Crystal	Space group	Method	Result
TaMnIr2	I4/mmm	r²SCAN	asymmetry parameter η of the Ta EFG tensor 0.00
Pt₂W	I4/mmm	r²SCAN	asymmetry parameter η of the W EFG tensor 0.00
BeZn₃Se₄	P4̄3m	r²SCAN	asymmetry parameter η of the Se EFG tensor 0.00
PtPd₆Hf	P4/mmm	r²SCAN	asymmetry parameter η of the Hf EFG tensor 0.00
Pt₆NiHf	P4/mmm	r²SCAN	asymmetry parameter η of the Hf EFG tensor 0.00; EFG Vzz (Ni) -9.53 ×10²¹ V/m²; asymmetry parameter η of the Ni EFG tensor 0.00
Au₂LaSi₂	I4/mmm	r²SCAN	asymmetry parameter η of the La EFG tensor 0.00; asymmetry parameter η of the Si EFG tensor 0.00
Y4SbAs2	Cmcm	r²SCAN+rVV10	asymmetry parameter η of the Sb EFG tensor 0.85; magnitude of the Sb quadrupole coupling constant 152 MHz; maximum antimony nuclear quadrupole resonance (NQR) frequency 41.1 MHz
Nb₃GaBa₄O₁₂	Im3̄m	r²SCAN	asymmetry parameter η of the Nb EFG tensor 0.00; magnitude of the Nb quadrupole coupling constant 8.25 MHz; maximum niobium nuclear quadrupole resonance (NQR) frequency 1.38 MHz
Sr6InAl	I4/mmm	r²SCAN	asymmetry parameter η of the In EFG tensor 0.00; asymmetry parameter η of the Al EFG tensor 0.00
In₂Au₂Mg₂Ca	R3̄m	r²SCAN	asymmetry parameter η of the In EFG tensor 0.00; magnitude of the In quadrupole coupling constant 451 MHz; maximum indium nuclear quadrupole resonance (NQR) frequency 75.2 MHz
Na2TaPN4	I-4	r²SCAN	asymmetry parameter η of the N EFG tensor 0.31; magnitude of the N quadrupole coupling constant 1.48 MHz; maximum nitrogen nuclear quadrupole resonance (NQR) frequency 1.23 MHz
PtZrHf	Fmmm	r²SCAN	asymmetry parameter η of the Hf EFG tensor 0.91; EFG Vzz (Zr) 10.8 ×10²¹ V/m²; asymmetry parameter η of the Zr EFG tensor 0.57
InIrHf	P6̄2m	r²SCAN	asymmetry parameter η of the Hf EFG tensor 0.90; EFG Vzz (In) 11.1 ×10²¹ V/m²; asymmetry parameter η of the In EFG tensor 0.27
AuPt₃B	C2/m	r²SCAN	asymmetry parameter η of the B EFG tensor 0.28
TaCu₃Te₄	P4̄3m	r²SCAN+rVV10	asymmetry parameter η of the Te EFG tensor 0.00
Zn₂Cu₄TiSc	P4/mmm	r²SCAN	asymmetry parameter η of the Cu EFG tensor 0.91; magnitude of the Cu quadrupole coupling constant 2.55 MHz; maximum copper nuclear quadrupole resonance (NQR) frequency 1.44 MHz